{"formula": "MnFe4IrSi2", "sg": "P-4m2", "xc": "DFT-r2SCAN", "mean Bader atomic volume of manganese [Å^3]": 10.8, "mean Bader atomic volume of iron [Å^3]": 10.5, "mean Bader atomic volume of iridium [Å^3]": 18.2, "mean Bader atomic volume of silicon [Å^3]": 11.8}
{"formula": "PdGa4", "sg": "P-421c, tetragonal", "xc": "DFT-r2SCAN", "mean Bader atomic volume of palladium [Å^3]": 19.0, "mean Bader atomic volume of gallium [Å^3]": 16.5}
{"formula": "CaRh6As4", "sg": "P-6m2, hexagonal", "xc": "DFT-r2SCAN", "mean Bader atomic volume of calcium [Å^3]": 12.4, "mean Bader atomic volume of rhodium [Å^3]": 16.1, "mean Bader atomic volume of arsenic [Å^3]": 15.5}
{"formula": "BaAu5Ga2", "sg": "Pnma, orthorhombic", "xc": "DFT-r2SCAN", "mean Bader atomic volume of barium [Å^3]": 24.7, "mean Bader atomic volume of gold [Å^3]": 22.8, "mean Bader atomic volume of gallium [Å^3]": 13.5}
{"formula": "Ba6Bi2PS", "sg": "P21/c, monoclinic", "xc": "r2SCAN+rVV10", "mean Bader atomic volume of barium [Å^3]": 34.3, "mean Bader atomic volume of bismuth [Å^3]": 67.4, "mean Bader atomic volume of phosphorus [Å^3]": 42.2, "mean Bader atomic volume of sulfur [Å^3]": 37.1}
{"formula": "Mg3IrPd2Sn3", "sg": "P-62m, hexagonal", "xc": "DFT-r2SCAN", "mean Bader atomic volume of magnesium [Å^3]": 5.8, "mean Bader atomic volume of iridium [Å^3]": 30.2, "mean Bader atomic volume of palladium [Å^3]": 23.0, "mean Bader atomic volume of tin [Å^3]": 24.1}
{"formula": "Ca2MgAg3", "sg": "P-3m1, trigonal", "xc": "DFT-r2SCAN", "mean Bader atomic volume of calcium [Å^3]": 14.2, "mean Bader atomic volume of magnesium [Å^3]": 8.8, "mean Bader atomic volume of silver [Å^3]": 33.2}
{"formula": "RbPbScCl6", "sg": "P-31c, trigonal", "xc": "r2SCAN+rVV10", "mean Bader atomic volume of rubidium [Å^3]": 28.8, "mean Bader atomic volume of lead [Å^3]": 24.6, "mean Bader atomic volume of scandium [Å^3]": 9.7, "mean Bader atomic volume of chlorine [Å^3]": 35.3}
{"formula": "Zr3NiP2", "sg": "Pnma, orthorhombic", "xc": "DFT-r2SCAN", "mean Bader atomic volume of zirconium [Å^3]": 15.4, "mean Bader atomic volume of nickel [Å^3]": 13.2, "mean Bader atomic volume of phosphorus [Å^3]": 20.6}
{"formula": "LiV2O5", "sg": "Pmn21, orthorhombic", "xc": "r2SCAN+U", "mean Bader atomic volume of lithium [Å^3]": 3.8, "mean Bader atomic volume of vanadium [Å^3]": 7.3, "mean Bader atomic volume of oxygen [Å^3]": 15.2}
{"formula": "WPt12Al3", "sg": "P4/mmm, tetragonal", "xc": "DFT-r2SCAN", "mean Bader atomic volume of tungsten [Å^3]": 12.3, "mean Bader atomic volume of platinum [Å^3]": 17.5, "mean Bader atomic volume of aluminum [Å^3]": 5.4}
{"formula": "Tl5AmS4", "sg": "C2/m", "xc": "r2SCAN+rVV10", "mean Bader atomic volume of thallium [Å^3]": 31.0, "mean Bader atomic volume of americium [Å^3]": 20.1, "mean Bader atomic volume of sulfur [Å^3]": 27.7}
{"formula": "ZrTiNi2", "sg": "P21/m", "xc": "DFT-r2SCAN", "mean Bader atomic volume of zirconium [Å^3]": 14.4, "mean Bader atomic volume of titanium [Å^3]": 10.6, "mean Bader atomic volume of nickel [Å^3]": 17.6}
{"formula": "Mg2Ag2Zn5Al", "sg": "P4/mbm, tetragonal", "xc": "DFT-r2SCAN", "mean Bader atomic volume of magnesium [Å^3]": 6.6, "mean Bader atomic volume of silver [Å^3]": 22.9, "mean Bader atomic volume of zinc [Å^3]": 18.6, "mean Bader atomic volume of aluminum [Å^3]": 16.2}
{"formula": "CaRhIn4", "sg": "Pmma, orthorhombic", "xc": "DFT-r2SCAN", "mean Bader atomic volume of calcium [Å^3]": 15.4, "mean Bader atomic volume of rhodium [Å^3]": 21.9, "mean Bader atomic volume of indium [Å^3]": 25.2}
{"formula": "Mg17In12", "sg": "I-43m, cubic", "xc": "DFT-r2SCAN", "mean Bader atomic volume of magnesium [Å^3]": 10.7, "mean Bader atomic volume of indium [Å^3]": 40.8}
{"formula": "ordered Cs0.5Rb2.5O", "sg": "Amm2, orthorhombic", "xc": "r2SCAN+rVV10", "mean Bader atomic volume of cesium [Å^3]": 65.5, "mean Bader atomic volume of rubidium [Å^3]": 63.6, "mean Bader atomic volume of oxygen [Å^3]": 21.5}
{"formula": "Co2Pd2Pt", "sg": "Immm, orthorhombic", "xc": "DFT-r2SCAN", "mean Bader atomic volume of cobalt [Å^3]": 10.5, "mean Bader atomic volume of palladium [Å^3]": 15.1, "mean Bader atomic volume of platinum [Å^3]": 17.1}
{"formula": "δ-Sb2Te", "xc": "r2SCAN+rVV10", "mean Bader atomic volume of antimony [Å^3]": 29.9, "mean Bader atomic volume of tellurium [Å^3]": 35.6}
{"formula": "Ca4CuAg3", "sg": "Pmm2, orthorhombic", "xc": "DFT-r2SCAN", "mean Bader atomic volume of calcium [Å^3]": 16.3, "mean Bader atomic volume of copper [Å^3]": 32.4, "mean Bader atomic volume of silver [Å^3]": 36.9}
{"formula": "C17H10FN3O2", "sg": "P-1, triclinic", "xc": "r2SCAN+rVV10", "mean Bader atomic volume of carbon [Å^3]": 9.7, "mean Bader atomic volume of hydrogen [Å^3]": 6.0, "mean Bader atomic volume of oxygen [Å^3]": 15.5, "mean Bader atomic volume of nitrogen [Å^3]": 12.7, "mean Bader atomic volume of fluorine [Å^3]": 16.1}
{"formula": "GdNiGe3", "sg": "Cmmm", "xc": "DFT-r2SCAN", "mean Bader atomic volume of gadolinium [Å^3]": 17.5, "mean Bader atomic volume of nickel [Å^3]": 14.1, "mean Bader atomic volume of germanium [Å^3]": 19.6}
{"formula": "V2O4F", "sg": "Cc, monoclinic", "xc": "r2SCAN+U", "mean Bader atomic volume of vanadium [Å^3]": 7.5, "mean Bader atomic volume of oxygen [Å^3]": 16.5, "mean Bader atomic volume of fluorine [Å^3]": 15.1}
{"formula": "Cu2SnTe3", "sg": "Imm2, orthorhombic", "xc": "r2SCAN+rVV10", "mean Bader atomic volume of copper [Å^3]": 16.9, "mean Bader atomic volume of tin [Å^3]": 26.6, "mean Bader atomic volume of tellurium [Å^3]": 36.3}